Calculated properties

## TiBi2 (space group Pnma)
DFT-r2SCAN results
density: 10.38 g/cm³
mean distance to the nearest neighbour: 2.963 Å
lattice constant a: 7.676 Å
lattice constant b: 4.039 Å
lattice constant c: 9.615 Å
mean distance from the Ti site to its 9 nearest neighbours: 3.084 Å

## GaAl2N3 (space group Cc), Ga vacancy, in the growth that favours it most
r2SCAN with HSE06 band edges results
formation energy with Fermi level in mid gap: 7.29 eV

## Zr₄LaS₈ (space group No. 166)
DFT-r2SCAN results
elastic constant (C11): 135 GPa
elastic constant (C12): 30.7 GPa
elastic constant (C13): 31.5 GPa
elastic constant (C33): 75.1 GPa
elastic constant (C44): 30.5 GPa
elastic constant (C14): -12.2 GPa

## scandium vanadate (space group No. 12)
WC results
remark: doubtful: it includes the strain energy of another functional's geometry
formation energy: -2.98 eV/atom

## VTaCSi (space group No. 164)
rVV10 results
volume: 12.9 Å³/atom

## SrIn2NpF8 (space group Pmmm)
r2SCAN shifted to the HSE06 gap results
refractive index at long wavelengths: 1.79
electronic permittivity: 3.19
refractive index at 589 nm: 1.88
birefringence at long wavelengths: 0.080
birefringence at 589 nm: 0.114
onset of direct absorption at 1 per μm: 2.38 eV

## Ga₂In₂Au (space group No. 127)
DFT-r2SCAN results
mean Bader charge (Au): -0.85 e
mean Bader charge (In): 0.30 e
mean Bader charge (Ga): 0.13 e

## ZnAu₂Ca₂ (space group No. 71)
DFT-r2SCAN results
elastic constant (C11): 93.9 GPa
elastic constant (C12): 66.9 GPa
elastic constant (C13): 43.9 GPa
elastic constant (C22): 84.2 GPa
elastic constant (C23): 42.2 GPa
elastic constant (C33): 83.8 GPa